DFT results

B2 YAu [Pm-3m]
functional: DFT (LDA)
unit cell volume: 43.38 Å³
number of formula units Z: 1

AlRu [R-3m]
functional: DFT (r2SCAN)
cell volume V (hexagonal axes, Z = 3): 79.60 Å³

Cd₂TeS [Cm]
functional: Stillinger-Weber (force field)
cell volume: 465.9 Å³
number of formula units Z: 4
volume per atom: 29.12 Å³

Li₃PmTb₂Se₆ [C2/m]
functional: DFT (r2SCAN)
unit cell volume (24 atoms): 570.2 Å³

Ga₃PAs₂ [P3m1]
functional: GFN1-xTB (tight binding)
unit cell volume (12 atoms): 281.4 Å³
volume per atom: 23.45 Å³

AgSbS2 [R3]
functional: r²SCAN+rVV10
cell volume (hexagonal axes): 934.9 Å³
number of atoms in the cell: 36

Heusler YCu2In [Fm-3m]
functional: DFT (r2SCAN)
unit-cell volume (16 atoms): 287.0 Å³
volume per atom: 17.94 Å³

ScNbO₄ (scandium niobate) [P-4m2]
functional: BLYP
volume of the unit cell: 67.43 Å³
number of formula units Z: 1

AlNbO₄ (aluminium niobate) [Pbcn]
functional: DFT (r2SCAN)
cell volume V (Z = 4): 240.7 Å³
volume per atom: 10.03 Å³

Na₄Ni₃Sb₂O₁₀ [C2/m]
functional: r²SCAN+U
volume of the conventional unit cell (Z = 2): 434.7 Å³

CaTiIrAl [P4222]
functional: DFT (r2SCAN)
conventional cell volume (16 atoms): 274.2 Å³
volume per atom: 17.14 Å³

LuBiO₃ [R3c]
functional: DFT (PBEsol)
unit cell volume (hexagonal axes, Z = 6): 445.6 Å³
volume per atom: 14.85 Å³

CeNiCd [P-62m]
functional: MACE-MPA-0 (machine-learned potential)
conventional cell volume: 189.2 Å³
number of atoms in the cell: 9

AgCu [R-3m]
functional: PET-OMAD-S (machine-learned potential)
conventional cell volume (hexagonal axes, 6 atoms): 85.04 Å³

La2CuGaO6 [C2/m]
functional: DFT (r2SCAN)
unit cell volume (20 atoms): 234.6 Å³

Al₃NbMo₄ [P4/mmm]
functional: mBEEF
volume of the conventional unit cell: 123.6 Å³
number of formula units Z: 1

Hg₂SbF₇ [Cmcm]
functional: r²SCAN+D4
cell volume (40 atoms): 711.2 Å³

RbK₂CrO₄ [Fmm2]
functional: r²SCAN+U
volume of the conventional unit cell (Z = 4): 586.9 Å³

antifluorite Rb2Te [Fm-3m]
functional: DFT (PBEsol)
volume of the conventional unit cell: 600.8 Å³
number of formula units Z: 4

LiCuTe [P6₃mc]
functional: r²SCAN+rVV10
unit cell volume: 111.6 Å³
number of atoms in the cell: 6

Ga₃InSe₂S₂ [Cm]
functional: rev-vdW-DF2
unit-cell volume: 393.5 Å³
number of formula units Z: 2
volume per atom: 24.59 Å³

Rb₂CdPd₃F₁₂ [C2/m]
functional: DFT (r2SCAN)
volume of the conventional unit cell: 621.0 Å³
number of formula units Z: 2

YZrN2 [R-3m]
functional: DFT (r2SCAN)
unit-cell volume (hexagonal axes, 12 atoms): 157.8 Å³
volume per atom: 13.15 Å³

rock-salt BaS [Fm-3m]
functional: vdW-DF-cx
unit cell volume: 255.2 Å³
number of formula units Z: 4